At the r2SCAN+rVV10 level, As4Ca2Na4Ti (space group Cc) shows a hull distance of 0.0 meV/atom, a cohesive energy of the solid of 3.35 eV atom⁻¹ and a volumetric mass density of 3.12 g/cm3. At the r2SCAN+rVV10 level, Fm-3m TiN(100) on P21/c La2SiO5(010) (remark: this method failed a lab check: work of separation) shows a work per unit area to separate the interface into two free surfaces of 1.03 J/m2.